Calculated properties

Within revTPSS, AlC2Ti (space group P4/mmm, #123) is found to have a ΔE_f of -0.2 eV/atom. Ti5Ru6Ga (space group Immm) was studied in r2SCAN, where its mean Bader atomic volume of titanium equals 9.0 Å^3, its mean Bader atomic volume of ruthenium equals 18.9 Å^3 and its mean Bader atomic volume of gallium equals 12.3 Å^3. Ca2O8W3 (space group Cm, #8) was studied in r²SCAN+U, where its gravimetric heat capacity at constant volume (298 K) equals 0.321 J/(g K). Within PBEsol, a neutral Ti vacancy in Ti2N (space group P-3m1) (27-atom cell, N-rich) is found to have a formation energy of 1.8 eV. Ge3Ni2Sc (space group I4/mmm, #139) was studied in r²SCAN+DMFT at 600 K with a fixed double counting, paramagnetic, where its paramagnetic DMFT band gap equals 0.0 eV, its ratio of the DMFT effective mass to the band mass equals 1.20, its Sommerfeld coefficient γ per formula unit from DMFT equals 6.8 mJ/(mol K²), its largest equal-time local moment along one axis in DMFT equals 0.99 μB and its DMFT long-time local moment along one axis in the paramagnetic state, maximum over sites equals 0.10 μB. PtCuAg (space group I4mm) was studied in r2SCAN, where its reflectivity for light of wavelength 450 nm equals 56 %, its reflectivity for light of wavelength 550 nm equals 64 %, its reflectivity for light of wavelength 633 nm equals 61 % and its reflectivity for light of wavelength 650 nm equals 60 %. NbAlB4 (space group P6/mmm) was studied in r2SCAN, where its elastic stiffness C11 equals 658 GPa, its elastic stiffness C12 equals 102 GPa, its elastic stiffness C13 equals 43.6 GPa, its elastic stiffness C33 equals 462 GPa and its elastic stiffness C44 equals 108 GPa. BaGa2SiS6 (space group P1) was studied in r2SCAN, where its V_zz at the Ba nucleus equals 1.66 ×10²¹ V/m², its η of the EFG at Ba equals 0.96, its magnitude of C_Q(Ba) equals 9.46 MHz, its highest Ba NQR frequency equals 5.40 MHz, its V_zz at the Si nucleus equals 0.61 ×10²¹ V/m² and its η of the EFG at Si equals 0.26. FeInNNi2 (space group P4/mmm, #123) was studied in r2SCAN, where its Fe atomic magnetic moment μ(Fe) equals 2.22 μB, its In atomic magnetic moment μ(In) equals -0.05 μB and its N atomic magnetic moment μ(N) equals 0.04 μB. Within r²SCAN+rVV10 with HSE06 band edges, MgCl2(0001) covered by YNiBi(110) is found to have a VBO (YNiBi − MgCl2) of 5.92 eV and a CBO (YNiBi − MgCl2) of -0.86 eV. NbTe7Zr2 (space group I4/mmm, #139) was studied in r²SCAN+rVV10, where its mean atomic volume equals 26 Å3/atom. Within PBEsol, AgCNS (space group C2/c, #15) (sheared by +4.5% between the [100] and [010] axes) (remark: doubtful: it relaxed to a cell whose proportions differ from the given one's by over 8%) is found to have a hole conductivity effective mass (directional harmonic mean) of 1.067 mₑ, a total energy per atom referenced to zero strain of 1.838 meV/atom and a tangential stress of 0.751 GPa. Mn 2p3/2 core electrons in AgIn4MnS8 (space group R3m, #160) was studied in HSE06, where its binding energy below the Fermi energy equals 638.04 eV. Au3Rb2 (space group Immm, #71) was studied in r2SCAN, where its Eliashberg coupling constant λ equals 0.27, its percentage of the electron-phonon coupling constant λ from the three lowest branches equals 45 %, its critical temperature for superconductivity equals 0.00 K, its superconducting Tc from anisotropic theory equals 0.00 K, its Sommerfeld constant γ including the electron-phonon factor (1 + λ) equals 2.9 mJ/(K² mol of formula units) and its density of states at the Fermi level for both spins equals 0.19 per eV per atom. Co5SbY12 (space group Immm, #71) was studied in r2SCAN, where its 5p orbital population per Sb atom (occupied states) equals 3.9 and its antimony 5p band centre (filled states only, Fermi level at zero) equals -3.11 eV. F6Hg3O2Si (space group P-3m1, #164) was studied in r²SCAN+rVV10, where its 5d orbital population per Hg atom (occupied states) equals 9.8, its centroid of the occupied Hg 5d PDOS (E_VBM = 0) equals -4.25 eV, its 3p orbital population per Si atom (occupied states) equals 0.6, its centroid of the occupied Si 3p PDOS (E_VBM = 0) equals -4.78 eV, its 2p orbital population per O atom (occupied states) equals 5.1 and its centroid of the occupied O 2p PDOS (E_VBM = 0) equals -2.44 eV.